First-principles data

| Formula | Space group | Theory | Result |
|---|---|---|---|
| orthorhombic Ba2GaAsTe5 | Pnma | r2SCAN+rVV10 | field gradient Vzz (Ba) -1.98 ×10²¹ V/m²; field gradient's asymmetry (Ba) 0.62; quadrupole coupling size (Ba) 11.3 MHz; highest NQR line (Ba) 6.00 MHz; field gradient Vzz (Ga) 2.88 ×10²¹ V/m²; field gradient's asymmetry (Ga) 0.78 |
| tetragonal Mg5ZnGa4 intermetallic | P4/mmm | DFT (r2SCAN) | field gradient Vzz (Zn) 1.09 ×10²¹ V/m²; field gradient's asymmetry (Zn) 0.00; quadrupole coupling size (Zn) 3.22 MHz; highest NQR line (Zn) 0.966 MHz |
| cubic hafnium indium nitride Hf6In2N | Fm-3m | DFT (r2SCAN) | field gradient Vzz (Hf) -34.4 ×10²¹ V/m²; field gradient's asymmetry (Hf) 0.00; quadrupole coupling size (Hf) 2802 MHz; highest NQR line (Hf) 600 MHz; field gradient Vzz (In) 0.00 ×10²¹ V/m²; field gradient Vzz (N) 0.00 ×10²¹ V/m² |
| VRu3 | P63/mmc | DFT (r2SCAN) | field gradient Vzz (V) -1.69 ×10²¹ V/m²; field gradient's asymmetry (V) 0.00; quadrupole coupling size (V) 2.12 MHz; highest NQR line (V) 0.455 MHz; field gradient Vzz (Ru) 1.23 ×10²¹ V/m²; field gradient's asymmetry (Ru) 0.70 |
| monoclinic Au3Al intermetallic | C2/m | DFT (r2SCAN) | field gradient Vzz (Al) 1.14 ×10²¹ V/m²; field gradient's asymmetry (Al) 0.45; quadrupole coupling size (Al) 4.04 MHz; highest NQR line (Al) 1.17 MHz |
| monoclinic rubidium iron chromium sulfide RbFeCrS3 | P21/m | DFT (r2SCAN) | field gradient Vzz (Cr) 0.92 ×10²¹ V/m²; field gradient's asymmetry (Cr) 0.82; quadrupole coupling size (Cr) 3.33 MHz; highest NQR line (Cr) 1.84 MHz |
| orthorhombic scandium ruthenium antimonide Sc5Ru6Sb | Immm | DFT (r2SCAN) | field gradient Vzz (Sb) -1.83 ×10²¹ V/m²; field gradient's asymmetry (Sb) 0.17; quadrupole coupling size (Sb) 24.0 MHz; highest NQR line (Sb) 7.15 MHz |
| TiRhPdAu | Pmmm | DFT (r2SCAN) | field gradient Vzz (Ti) 0.95 ×10²¹ V/m²; field gradient's asymmetry (Ti) 0.36; quadrupole coupling size (Ti) 5.65 MHz; highest NQR line (Ti) 1.19 MHz; field gradient Vzz (Rh) -7.71 ×10²¹ V/m²; field gradient's asymmetry (Rh) 0.07 |
| SrCaCu | Cmcm | DFT (r2SCAN) | field gradient Vzz (Sr) -1.34 ×10²¹ V/m²; field gradient's asymmetry (Sr) 0.60; quadrupole coupling size (Sr) 9.89 MHz; highest NQR line (Sr) 1.60 MHz; field gradient Vzz (Ca) 1.60 ×10²¹ V/m²; field gradient's asymmetry (Ca) 0.84 |
| hexagonal MgCo6As3P | P-6m2 | DFT (r2SCAN) | field gradient Vzz (Mg) -0.28 ×10²¹ V/m²; field gradient's asymmetry (Mg) 0.61; quadrupole coupling size (Mg) 1.36 MHz; highest NQR line (Mg) 0.383 MHz; field gradient Vzz (As) -7.60 ×10²¹ V/m²; field gradient's asymmetry (As) 0.83 |
| monoclinic silver zinc nickel fluoride AgZnNiF6 | C2/c | r2SCAN+U | field gradient Vzz (Ag) -20.6 ×10²¹ V/m²; field gradient's asymmetry (Ag) 0.25; field gradient Vzz (Zn) -5.39 ×10²¹ V/m²; field gradient's asymmetry (Zn) 0.33; quadrupole coupling size (Zn) 15.9 MHz; highest NQR line (Zn) 4.68 MHz |
| orthorhombic strontium platinum germanide SrPt3Ge | Cmcm | DFT (r2SCAN) | field gradient Vzz (Sr) 2.36 ×10²¹ V/m²; field gradient's asymmetry (Sr) 0.01; quadrupole coupling size (Sr) 17.4 MHz; highest NQR line (Sr) 2.90 MHz; field gradient Vzz (Ge) -8.84 ×10²¹ V/m²; field gradient's asymmetry (Ge) 0.08 |